Y10FeNiTe8 (space group P4/m) by vdW-DF3-opt2 => cell volume (Z = 1) 553.5 Å³